B3PW91 predicts that CdZn3Se4 (I-42m) has a volume of the unit cell (16 atoms) of 393.8 Å³ and a volume per atom of 24.61 Å³.

revPBE+D3 predicts that chalcopyrite ZnSnAs2 (I-42d) has a cell volume (16 atoms) of 397.1 Å³.

PBE+D3(BJ) predicts that BiSSbTe2 (R3m) has a volume of the conventional unit cell (hexagonal axes) of 441.2 Å³ and a number of formula units Z of 3.

r²SCAN predicts that V2Si2O9 (Pmn21) has a conventional cell volume (26 atoms) of 467.2 Å³.